First-principles data

| Compound | Symmetry | Case | Method | Remark | Result |
|---|---|---|---|---|---|
| Ba3HfF10 | No. 63 | electron carriers | r²SCAN + spin-orbit coupling | The electrons are so heavy that they may hop rather than move in bands, which the calculation assumes | maximum S²σ/τ at 300 K 4.2 ×10¹⁰ W/(m K² s); maximum S²σ/τ at 600 K 4.0 ×10¹⁰ W/(m K² s); maximum S²σ/τ at 900 K 3.2 ×10¹⁰ W/(m K² s) |
| TaCl4 | No. 12 | p-type transport | HSE06 + spin-orbit coupling | The holes are so heavy that they may hop rather than move in bands, which the calculation assumes | maximum S²σ/τ at 300 K 0.93 ×10¹⁰ W/(m K² s); maximum S²σ/τ at 600 K 0.48 ×10¹⁰ W/(m K² s); maximum S²σ/τ at 900 K 0.32 ×10¹⁰ W/(m K² s) |
| Na4TeO5 | P-1 | holes | r²SCAN + spin-orbit coupling | The holes are so heavy that they may hop rather than move in bands, which the calculation assumes | maximum S²σ/τ at 300 K 5.9 ×10¹⁰ W/(m K² s); maximum S²σ/τ at 600 K 6.1 ×10¹⁰ W/(m K² s); maximum S²σ/τ at 900 K 5.5 ×10¹⁰ W/(m K² s) |
| Y2GeTaN5 | Cmc21 | holes | HSE06 + spin-orbit coupling | - | maximum S²σ/τ at 300 K 5.3 ×10¹⁰ W/(m K² s); maximum S²σ/τ at 600 K 15 ×10¹⁰ W/(m K² s); maximum S²σ/τ at 900 K 24 ×10¹⁰ W/(m K² s) |
| BaAgAuSe2 | No. 67 | electron carriers | HSE06 + spin-orbit coupling | - | maximum power factor per unit relaxation time (PF/τ) for Seebeck magnitudes ≥ 100 μV/K at 300 K 12 ×10¹⁰ W/(m K² s) |
| Zn2SnGeAs4 | No. 82 | p-type transport | r²SCAN + spin-orbit coupling | The undoped crystal's own electrons and holes change the coefficient by 10 μV/K or more up to 10¹⁸ per cm³ at 600 K and up to 10¹⁹ at 900 K, and the second set's often at heavier doping and lower temperature too. Those values, of which some even have their sign reversed, hang on the gap, and on giving electrons and holes the same relaxation time. r2SCAN usually makes a gap too narrow. HSE06 gives these bands a gap of 0.82 eV | maximum S²σ/τ at 300 K 8.7 ×10¹⁰ W/(m K² s); maximum S²σ/τ at 600 K 31 ×10¹⁰ W/(m K² s); maximum S²σ/τ at 900 K 60 ×10¹⁰ W/(m K² s) |
| BaCa6O(PO4)4 | No. 166 | electron carriers | HSE06 + spin-orbit coupling | - | maximum S²σ/τ at 300 K 3.1 ×10¹⁰ W/(m K² s); maximum S²σ/τ at 600 K 8.1 ×10¹⁰ W/(m K² s); maximum S²σ/τ at 900 K 13 ×10¹⁰ W/(m K² s) |
| CuGaSnSe4 | I-4 | holes | r²SCAN + spin-orbit coupling | The undoped crystal's own electrons and holes change the coefficient by 10 μV/K or more up to 10¹⁹ per cm³ at 900 K, and the second set's often at heavier doping and lower temperature too. Those values hang on the gap, and on giving electrons and holes the same relaxation time. r2SCAN usually makes a gap too narrow. HSE06 gives these bands a gap of 1.31 eV | maximum power factor per unit relaxation time (PF/τ) for Seebeck magnitudes ≥ 100 μV/K at 300 K 14 ×10¹⁰ W/(m K² s) |
| SrAg2GeSe4 | No. 23 | p-type transport | HSE06 + spin-orbit coupling | - | maximum S²σ/τ at 300 K 2.7 ×10¹⁰ W/(m K² s); maximum S²σ/τ at 600 K 7.4 ×10¹⁰ W/(m K² s); maximum S²σ/τ at 900 K 13 ×10¹⁰ W/(m K² s) |
| AlSiTe3 | No. 162 | electron carriers | r²SCAN + spin-orbit coupling | - | maximum power factor per unit relaxation time (PF/τ) for Seebeck magnitudes ≥ 100 μV/K at 300 K 12 ×10¹⁰ W/(m K² s) |
| Al17O21N3 | No. 1 | p-type transport | HSE06 + spin-orbit coupling | The holes are so heavy that they may hop rather than move in bands, which the calculation assumes | maximum S²σ/τ at 300 K 5.7 ×10¹⁰ W/(m K² s); maximum S²σ/τ at 600 K 6.1 ×10¹⁰ W/(m K² s); maximum S²σ/τ at 900 K 7.0 ×10¹⁰ W/(m K² s) |
| CaAs | No. 189 | electron carriers | HSE06 + spin-orbit coupling | - | maximum power factor per unit relaxation time (PF/τ) for Seebeck magnitudes ≥ 100 μV/K at 300 K 16 ×10¹⁰ W/(m K² s); maximum power factor per unit relaxation time (PF/τ) for Seebeck magnitudes ≥ 100 μV/K at 600 K 51 ×10¹⁰ W/(m K² s) |